Simulation summary

Crystal, Space group, Case, Theory, Remark, Result, experiment
Sr-Au-Zn compound SrAu₄Zn₆, P-6m2, -, r2SCAN, -, Fermi-level DOS including spin-orbit effects 0.37 per eV per atom, -
lanthanum iridium telluride (La₆IrTe₅), C2/m, -, r2SCAN+rVV10, -, bare plasma frequency ω_pl 1.39 eV; RMS Fermi velocity 2.05 ×10⁵ m/s; ρλ 57.9 ×10⁻¹⁶ Ω m²; minimum unscreened plasma frequency 1.30 eV; max. plasma freq. 1.45 eV; ρ × λ (best axis) 55.3 ×10⁻¹⁶ Ω m², -
Y3AgIn2, P4/mmm, -, r2SCAN, -, DOS(E_F) 0.59 per eV per atom, -
La-Cu-Al compound La₈Cu₂Al, C2/m, -, r2SCAN, -, cell volume per atom 30.3 Å³/atom, -
GaTe0.114Se0.886, P63/mmc, random alloy, HSE06, -, band gap from the valence band maximum to the conduction band edge at M 1.85 eV; energy separation between the VBM and the lowest conduction band at the K point 2.08 eV, -
calcium mercury oxide (Ca₄HgO₅), I4/m, -, SevenNet-0 (machine-learned potential), -, formation energy -2.45 eV atom⁻¹, -
Cs₂BeGeTe₄, Fddd, temperature: 300, r2SCAN+rVV10, -, c-axis lattice thermal conductivity at 300 K from the Boltzmann transport equation with r2SCAN 0.22 W m⁻¹ K⁻¹, -
hexagonal NiSb(10-10)/cubic MgS(100) junction, -, -, r2SCAN+rVV10, this method failed a lab check: work of separation, interfacial work of separation 0.321 J m-2, -
chromium niobium oxide (CrNb₆O₄), P4/mmm, -, PBEsol, the magnetic order is undecided, maximum atomic magnetic moment μ_max 1.84 Bohr magnetons; saturation magnetization 0.15 T; magnitude of the spin polarization at the Fermi level 21 %; magnetic energy difference ΔE = E_other − E_FM (lowest-energy other order) 0.0 meV per magnetic atom, -
Bi₂(O₂)F₆, P2₁/c, -, r2SCAN, -, n(Bi 6s) per atom summed over filled states 1.9; occupied Bi 6s band center relative to the valence band maximum -7.38 eV; n(Bi 6p) per atom summed over filled states 1.0; occupied Bi 6p band center relative to the valence band maximum -3.94 eV; n(O 2p) per atom summed over filled states 3.7; occupied O 2p band center relative to the valence band maximum -4.74 eV, -
KNaFeSi4O10, P-1, -, r2SCAN+U and HSE06, -, high-frequency dielectric constant ε_∞ 2.40; lattice contribution to the permittivity ε_latt 3.62; real part of the refractive index 1.55; n_max − n_min 0.029; reflectivity below the band gap 0.046; electronic polarizability 17.8 Å³ per formula unit, "refractive index 1.567 (fenaksite, at 589 nm, greatest principal value, natural sample)"
SrCF, C2/m, Sr monovacancy, r2SCAN with HSE06 band edges, further charges may be stable, (0/-2) CTL above the VBM 3.85 eV; (0/-2) CTL below the CBM 1.17 eV, -
lanthanum vanadium nitride (LaVN₃), P1, -, r2SCAN, -, net magnetic moment μ 0.00 Bohr magnetons per atom, -
amorphous SiO2/largely crystalline HfO2 with an oxide layer of 75% Lu and 25% La, -, -, r2SCAN with HSE06's opening, a learned potential made the glass, computed slab band gap 4.987 eV, -
SrGe₃Se₄, Pm, -, r2SCAN and r2SCAN+rVV10, -, largest ω_LO among the polar modes 254 cm-1, -
Co-Ni-Pt compound CoNi₅Pt₆, Cmmm, -, r2SCAN, -, computed E_gap with SO coupling 0.00 eV, -
Mg-Pd-Bi compound MgPd₄Bi, C2/m, -, r2SCAN, -, "resistivity × MFP, worst axis 14.2 ×10⁻¹⁶ Ω m²", -
magnesium gold germanide (Mg₄AuGe), P4/mmm, -, r2SCAN, -, lightness (L*) 70; CIE a* 4; CIELAB b* -4; chroma C* 6, -
Ge₇Si₂₅, P1, -, r2SCAN + spin-orbit coupling, "The undoped crystal's own electrons and holes change the coefficient by 10 μV/K or more up to 10¹⁹ per cm³ at 900 K, and the second set's often at heavier doping and lower temperature too. Those values hang on the gap, and on giving electrons and holes the same relaxation time. r2SCAN usually makes a gap too narrow. HSE06 gives these bands a gap of 1.04 eV", intrinsic Seebeck coefficient along the direction of highest electrical conductivity at 600 K -71 μV/K; intrinsic Seebeck coefficient along the direction of highest electrical conductivity at 900 K -16 μV/K; 600 K undoped thermopower along the axis of second-highest σ -63 μV/K; 900 K undoped thermopower along the axis of second-highest σ -11 μV/K; undoped Seebeck coefficient along the third-best conducting direction at 600 K -14 μV/K; undoped Seebeck coefficient along the third-best conducting direction at 900 K 4 μV/K, -
Nb-V-W compound NbV₂W₂, R-3m, -, r2SCAN, -, average interband ε₂ between 800 and 2500 nm 52, -
pyrochlore neodymium zirconate, -, -, B3LYP, 4f levels left out, computed E_g^dir 5.60 eV, -
Sc-Au-In compound Sc₃Au₂In₃, P-62m, -, r2SCAN, -, "resistivity × MFP, worst axis 25.3 ×10⁻¹⁶ Ω m²", -
Ti2IrSi5, C222, -, rSCAN, -, computed band gap 0.00 eV, -
Li₂BaMg(PO₄)₂, P-3, -, r2SCAN, -, B/G 1.57; compressional wave velocity 6.69 km s⁻¹; shear-wave speed c_s 3.93 km s⁻¹; average speed of sound 4.36 km s⁻¹; T_Debye 581 K; κ_min 1.6 W m⁻¹ K⁻¹, -